Calculated properties

Ca2ScPd4Ga3 (space group P-4m2) | r2SCAN | density of electronic states at εF: 0.53 per eV per atom
molybdenum nickel phosphide (MoNi2P2) (space group P-3m1, No. 164) | WC | formation enthalpy: -0.51 eV/atom